First-principles data

Crystal, Symmetry, Case, Theory, Remark, Result
CaLu2Be2As4 (calcium lutetium beryllium arsenide), "R-3m, No. 166", temperature: 300, "Boltzmann equation in PET-MAD, on a structure that the potential relaxed and DFT didn't", -, share of the lattice thermal conductivity that is tunnelling between modes at 300 K by the Boltzmann equation in a learned potential 0.84 %; share of the heat-carrying phonons' scattering that is by four-phonon collisions at 300 K by the Boltzmann equation in a learned potential 8.0 %; free path beyond which half of the heat is carried at 300 K by the Boltzmann equation in a learned potential 40.4 nm; lattice thermal conductivity along a at 300 K by the Boltzmann equation in a learned potential 11.54 W/(m K); lattice thermal conductivity along b at 300 K by the Boltzmann equation in a learned potential 11.54 W/(m K); lattice thermal conductivity along c at 300 K by the Boltzmann equation in a learned potential 6.10 W/(m K)
LaMgAl3, I-4m2, -, DFT-r2SCAN, -, computed band gap 0.00 eV
Ba3Zn2As4 (barium zinc arsenide), "C2/m, No. 12", -, r2SCAN+rVV10, -, field gradient Vzz (Zn) 1.75 ×10²¹ V/m²; field gradient's asymmetry (Zn) 0.70; quadrupole coupling size (Zn) 5.16 MHz; highest NQR line (Zn) 1.43 MHz
AgZn3InS5 (silver zinc indium sulfide), "P1, No. 1", "Li_Zn center, 1a (0.5, 0.34, 0.01), allowed μi giving the lowest defect ΔHf", r2SCAN with HSE06 band edges, further charges may be stable, formation energy with Fermi level in mid gap 0.06 eV
C14H14ClNO2S, P-1, -, r2SCAN+rVV10 shifted to the HSE06 gap, -, refractive index at 589 nm (at 41° from c) 1.64; refractive index at 589 nm (at 55° from b) 1.88; refractive index at 589 nm (at 16° from a) 1.96
Ti-Ni-Ga compound Ti4Ni15Ga, "P4/mmm, No. 123", -, DFT-r2SCAN, -, nearest neighbours (Ti–Ni) 2.49 Å; nearest neighbours (Ni–Ga) 2.50 Å; nearest neighbours (Ni–Ni) 2.50 Å
orthorhombic PdS2, Pbca, -, r2SCAN+rVV10, -, bulk modulus 53 GPa
Ti-Pd compound Ti2Pd3, "C2/m, No. 12", -, PET-OMat-S (machine-learned potential), -, highest zone-centre vibration of the computed cell 235.2 cm⁻¹
Ta8CN7, Fm-3m, -, DFT-r2SCAN, -, mean ε2 of the transitions between bands from 800 to 2500 nm 71.7; mean absorption of a small sphere in water from 700 to 1350 nm 0.89 μm² per μm³; mean absorption of a small sphere in water from 400 to 700 nm 11.2 μm² per μm³
"crystalline IrW on a-ZrO2, interfacial oxygen 2 nm⁻²", -, -, DFT-r2SCAN, a learned potential made the glass, work function of the parted electrode 5.481 eV; unrelaxed work of separation 3.136 J/m²
Sc-Zn-Ga compound ScZnGa, "P6_3/mmc, No. 194", -, DFT-r2SCAN, -, shear modulus 67.7 GPa; Young's modulus 163 GPa; Poisson ratio 0.20; density 5.76 g/cm³; hydrostatic bulk modulus 88.0 GPa; universal anisotropy index 0.33
La-Ni-Pd-Ga compound La2NiPd4Ga3, "P-4m2, No. 115", -, DFT-r2SCAN, -, colour CIELAB (L*) 80; colour CIELAB (a*) 3; colour CIELAB (b*) 9; colour CIELAB (C*) 10
Mg-Au-Al compound Mg2AuAl, "P6_3/mmc, No. 194", "(10-10) surface plane, a half-occupied layer of Al termination above Mg2Au", DFT-r2SCAN, -, tensile surface stress averaged over directions 1.7 N/m
Ba-Mg-Pt-Zn compound BaMg2PtZn, "I4mm, No. 107", -, DFT-r2SCAN, -, mean Bader basin volume (Ba) 27.4 Å³; mean Bader basin volume (Mg) 9.3 Å³; mean Bader basin volume (Pt) 41.7 Å³; mean Bader basin volume (Zn) 33.6 Å³
Sr2NdCu2GaO7, "Ima2, No. 46", -, r2SCAN+U, 4f levels left out, computed least direct gap 1.68 eV
Hg2B2F7, "P-1, No. 2", -, r2SCAN+rVV10, -, nearest neighbours (B–F) 1.35 Å; nearest neighbours (Hg–Hg) 2.66 Å
Y2Ru3IrGe4, P-4m2, -, DFT-r2SCAN, -, shear modulus 73.9 GPa; Young's modulus 191 GPa; Poisson ratio 0.29; density 9.09 g/cm³; hydrostatic bulk modulus 151 GPa; universal anisotropy index 0.13
RaRu2O6 (radium ruthenium oxide), "P-31m, No. 162", -, DFT-HSE06, -, computed band gap 2.17 eV
Ti-Co-Sn compound TiCo2Sn2, "Pmmn, No. 59", 119Sn Mössbauer spectrum, DFT-r2SCAN, -, mean isomer shift against CaSnO3 or SnO2 1.54 mm/s
C6H6FeN3O2S, "P-1, No. 2", -, r2SCAN+rVV10, -, field gradient Vzz (Fe) 4.86 ×10²¹ V/m²; field gradient's asymmetry (Fe) 0.49; field gradient Vzz (S) -12.8 ×10²¹ V/m²; field gradient's asymmetry (S) 0.81; quadrupole coupling size (S) 21.5 MHz; highest NQR line (S) 11.8 MHz
Sc-Ag-Sn compound Sc2AgSn, "Fm-3m, No. 225", -, DFT-r2SCAN, -, volume 21.1 Å³ per atom
Ba2SiO4, "P2_1/m, No. 11", "-3.6% (100) biaxial strain, out-of-plane dimension fixed", DFT-r2SCAN, doubtful: two programs disagree under PBEsol, energy relative to the unstrained cell 22.47 meV/atom
Ga2B6N5P3, "P3m1, No. 156", -, MACE-MPA-0 (machine-learned potential), without LO-TO splitting, highest zone-center phonon frequency 962 cm⁻¹
Li3Rh2Zn, Fddd, -, DFT-r2SCAN, -, resistivity times mean free path along worst axis 39.2 ×10⁻¹⁶ Ω m²